Computed values

According to r²SCAN, orthorhombic Rh2PtZn8 in Immm has a shortest Zn–Zn distance of 2.51 Å, a closest Rh–Zn contact distance of 2.56 Å and a closest Pt–Zn contact distance of 2.59 Å.
At the r²SCAN level, the 119Sn Mössbauer effect in hexagonal SmCuSn in P63/mmc shows a Sn IS vs. CaSnO3 or SnO2 of 1.67 mm/s, a QS(Sn) of -0.12 mm/s, an electric field gradient V_zz at Sn of 1.44 ×10²¹ V/m² and a η_Q(Sn) of 0.00.
According to r²SCAN shifted to the HSE06 gap, triclinic Ba2PdH2S10O34 in P-1 has a n(589 nm) at 47° from the a axis of 1.59, a n(589 nm) at 45° from the a axis of 1.64 and a principal refractive index at 589 nm (13° from b) of 1.64.
At the r²SCAN level, LaAu(CO3)2 in C2/c shows a number of 5d electrons per lanthanum atom in filled states of 1.0, a mean energy of the filled lanthanum 5d states measured from the valence band edge of -4.45 eV, a number of 4f electrons per lanthanum atom in filled states of 0.2, a mean energy of the filled lanthanum 4f states measured from the valence band edge of -2.97 eV, a number of 5d electrons per gold atom in filled states of 9.5 and a mean energy of the filled gold 5d states measured from the valence band edge of -1.16 eV.
According to HSE, MgZn3Se4 in I-42m has a calculated energy band gap of 2.62 eV.
According to r²SCAN+U+rVV10 and HSE06, V6O5F19 in Cm (remark: signs depend on the cell's orientation) has an e11 of 0.55 C/m2, an e12 of 0.04 C/m2, an e13 of 0.33 C/m2, an e15 of 2.00 C/m2, an e24 of -0.08 C/m2 and an e26 of 0.01 C/m2.
According to SG4, Ba4Ni in Fdd2 has a density of states N(E) averaged over approximately E_F ± 0.2 eV of 0.870 states/eV per atom.
At the r²SCAN with HSE06 band edges level, a Lu(i) center in tetragonal LuTaO4 in I41/a shows a zero-phonon energy for hole capture at a centre of charge +2 of 4.19 eV, a Franck–Condon relaxation energy on hole trapping by the +2 charge state of 0.69 eV, a mean phonon energy ħω for hole capture at q = +2 of 56 meV, a classical NMP hole-capture barrier (initial charge state +2) of 4.47 eV, an emission maximum assuming radiative hole capture by a center of charge +2 of 3.50 eV and an emission FWHM at room temperature for hole capture in charge state +2 of 0.52 eV.